Calculated properties

Q: What does HSE give for neutral antisite Te on the S sublattice (Te_S) (next to 1 Sn and 2 Te) in a sheet of SnTeS₄ (36-atom supercell) (remark: doubtful)?
A: The conduction band minimum below the vacuum level is 4.95 eV.

Task: estimate the r²SCAN result for Y₂Zn (I4/mmm).
Answer: ρλ figure of merit along the worst transport axis 31.6 ×10⁻¹⁶ Ω m²

Task: estimate the r²SCAN result for CdZn₂F₆ (C2/m).
Answer: ΔHf -2.52 eV per atom

Task: estimate the r2SCAN+rVV10 result for a (1 1 -1)-oriented surface of CsTaI₆ (C2/c).
Answer: surface energy per unit area 0.16 J m-2

Task: estimate the r²SCAN result for BaMg₂Sn₂O₇ (I4/mmm).
Answer: E_above_hull 44 meV atom⁻¹, cohesive energy per atom 5.10 eV per atom, theoretical density 6.01 g/cc and energy of formation including the spin-orbit interaction -2.443 eV per atom

Q: What does r2SCAN with HSE06 band edges give for interstitial Cd in CdPdF6 (R-3) (in the growth that favours it most) (remark: further charges may be stable)?
A: The E_f(q = +2, EF = E_VBM) is -2.84 eV, the E_f(q = +1, EF = E_VBM) is -0.43 eV and the E_f(q = 0, EF = E_VBM) is 3.30 eV.

Q: What does r2SCAN+U and HSE06 give for sigma-nickel diphosphate (P2₁/c)?
A: The highest polar LO phonon frequency is 1257 cm^-1.

Task: estimate the rVV10 result for Ti5Si3 (P63/mcm).
Answer: DOS within ~0.4 eV of EF 0.727 states/eV per atom